First-principles data

[PBEsol] rhombohedral Ge3Si in R3m: volume of the conventional unit cell (hexagonal axes) = 263.9 Å³, number of formula units Z = 3
[r2SCAN+rVV10] monoclinic LiYIn2Cl6 in P21/c: volume of the conventional unit cell (Z = 2) = 521.2 Å³, volume per atom = 26.06 Å³
[r2SCAN+rVV10] orthorhombic CsAgHfTe3 in Cmcm: volume of the conventional unit cell (Z = 4) = 788.2 Å³, volume per atom = 32.84 Å³
[HSEsol] tetragonal Y2Hf2Ru3Ir in I4mm: volume of the conventional unit cell = 283.3 Å³, number of atoms in the cell = 16
[r2SCAN+rVV10] orthorhombic CaCuO2 in Cmmm: volume of the conventional unit cell = 189.9 Å³, number of formula units Z = 4
[MACE-MPA-0 (machine-learned potential)] tetragonal Hf2TaTiO8 in P-4m2: volume of the conventional unit cell = 130.5 Å³, number of formula units Z = 1
[r2SCANh] rock salt CrN: volume of the conventional unit cell = 71.28 Å³, number of atoms in the cell = 8, volume per atom = 8.910 Å³
[revTPSS] orthorhombic MgCa2Pt2 in Immm: volume of the conventional unit cell (10 atoms) = 218.2 Å³
[PBEsol] BaZnAuGa2 in Imm2: volume of the conventional unit cell = 217.3 Å³, number of formula units Z = 2
[PBEsol] orthorhombic CdHg2SSe2 in Cmc21: volume of the conventional unit cell = 661.4 Å³, number of formula units Z = 4
[r²SCAN] cubic Ni3Ga in Pm-3m: volume of the conventional unit cell (Z = 1) = 44.32 Å³, volume per atom = 11.08 Å³
[PBE+D3(BJ)] HfTe2 in P-3m1: volume of the conventional unit cell = 85.65 Å³, number of atoms in the cell = 3, volume per atom = 28.55 Å³
[r²SCAN] tetragonal Mg4AuSn3 in P4/mmm: volume of the conventional unit cell (Z = 1) = 175.9 Å³
[LDA] orthorhombic Ca4Mg7Zn in Amm2: volume of the conventional unit cell = 599.1 Å³, number of formula units Z = 2
[r²SCAN] orthorhombic GeIrO3 in Pmn21: volume of the conventional unit cell (Z = 2) = 105.1 Å³
[HSE06] monoclinic Cd2Zr3O8 in C2/m: volume of the conventional unit cell = 370.1 Å³, number of atoms in the cell = 26